Calculated properties

DFT-HSE06 run on La₂CoSi (R3m) (remark: doubtful: it includes the strain energy of another functional's geometry) finished: ΔHf = -0.36 eV per atom
r²SCAN+rVV10 run on LaPmPdSe3 (P21/m) finished: ΔHf = -1.87 eV per atom
DFT-r2SCAN run on SrAc₂H₄S₂ (I4/mmm) finished: ΔHf = -1.42 eV per atom
r²SCAN+U run on FeSbO4 (Cmmm) finished: ΔHf = -1.69 eV per atom
DFT-HSE06 run on SbAlO2S (P4mm) finished: ΔHf = -1.61 eV per atom
DFT-r2SCAN run on MoFe₂ (Fd-3m) finished: ΔHf = 0.15 eV per atom
DFT-r2SCAN run on PtV₂S₂Se₄ (C2/m) (remark: doubtful: it includes the strain energy of another functional's geometry) finished: ΔHf = -0.68 eV per atom
r²SCANh run on MgHgCd₂S₄ (I-42m) finished: ΔHf = -0.90 eV per atom
DFT-r2SCAN run on Fe₂Ga₃ (P-3m1) finished: ΔHf = -0.10 eV per atom
MS-PBEl run on Cd4IBr7 (Pm) (remark: doubtful: it includes the strain energy of another functional's geometry) finished: ΔHf = -0.82 eV per atom
DFT-r2SCAN run on Nb10SnPb (C2/m) finished: ΔHf = -0.05 eV per atom
DFT-r2SCAN run on Sr₃Pt₇Ga₂ (R-3m) finished: ΔHf = -0.94 eV per atom
vdW-DF-C09 run on LaZrAgN (Cmcm) (remark: doubtful: it includes the strain energy of another functional's geometry) finished: ΔHf = -1.16 eV per atom
r²SCAN+rVV10 run on C₄H₉ClN₂ (C2/c) finished: ΔHf = -0.26 eV per atom
DFT-r2SCAN run on PdCuAl (Cmcm) finished: ΔHf = -0.58 eV per atom
rev-vdW-DF2 run on NbSeS (C2/m) (remark: doubtful: it includes the strain energy of another functional's geometry) finished: ΔHf = -1.05 eV per atom
DFT-r2SCAN run on Mg₃HfPd₄ (P4/mmm) finished: ΔHf = -0.70 eV per atom
PET-OMat-S (machine-learned potential) run on Ag₂Fe₃Ge (R-3m) (remark: not the ground state) finished: ΔHf = 0.19 eV per atom
r²SCAN+rVV10 run on AlIrCl₆ (C2) finished: ΔHf = -1.32 eV per atom
DFT-r2SCAN run on Nb₅Ga₂Ge (I4/mcm) finished: ΔHf = -0.44 eV per atom
PET-OMAD-S+D3(BJ) (machine-learned potential) run on In2GeS (I-42d) finished: ΔHf = -0.21 eV per atom
DFT-r2SCAN run on LaNiZn (C2/m) finished: ΔHf = -0.36 eV per atom
DFT-r2SCAN run on CaY₂F₈ (Fmm2) finished: ΔHf = -4.37 eV per atom
r²SCAN+U run on Ca3Fe2Si3O12 (Ia-3d) finished: ΔHf = -2.97 eV per atom; vs experiment: formation enthalpy = -5769.1 kJ/mol, or -2.9896 eV/atom (andradite, 298 K)
r²SCAN+U run on KRa₂Ni₂F₉ (R3m) finished: ΔHf = -3.21 eV per atom
r²SCAN+D3(BJ) run on HfSe₂Br₂ (C2/m) finished: ΔHf = -1.35 eV per atom
DFT (LDA) run on LaSe₂ (lanthanum diselenide) (C2/m) finished: ΔHf = -1.69 eV per atom
r²SCAN+rVV10 run on NaGeSi2As3 (Pnma) finished: ΔHf = -0.20 eV per atom
DFT-PBEsol run on LiLaO₂ (R-3m) finished: ΔHf = -2.72 eV per atom
DFT-PBEsol run on Cd₃SSeTe (Imm2) finished: ΔHf = -0.41 eV per atom
DFT-r2SCAN run on K₂LiMnH₆ (Fm-3m) finished: ΔHf = -0.24 eV per atom
r²SCAN+rVV10 run on LiHgOCl (Pmma) finished: ΔHf = -1.27 eV per atom